We ran SevenNet-0 (machine-learned potential) on matlockite-type BiOCl and found that its unit cell volume is 126.6 Å³, its number of formula units Z is 2 and its volume per atom is 21.11 Å³. When In2TaTi3C2 (P3m1) is calculated with PET-MAD-S 1.6 (machine-learned potential), the unit cell volume is 120.6 Å³ and the number of formula units Z is 1. When Pb4GeSn3 (Cmm2) is calculated with DFT (PBEsol), the unit cell volume is 581.7 Å³ and the number of atoms in the cell is 16. When ScY3 (Pmmn) is calculated with r2SCAN meta-GGA, the unit cell volume (8 atoms) is 251.5 Å³. We ran AM05 on CoMoSi (P-62m) and found that its unit cell volume is 110.4 Å³ and its number of formula units Z is 3. We ran DFT (PBEsol) on Ni4CoFe3 (Pm) and found that its unit cell volume is 85.26 Å³, its number of formula units Z is 1 and its volume per atom is 10.66 Å³. We ran DFT (PBEsol) on MnCoP (Pnma) and found that its unit cell volume (12 atoms) is 130.0 Å³. We ran r2SCAN meta-GGA on InCu4Mg (F-43m) and found that its unit cell volume (24 atoms) is 341.3 Å³.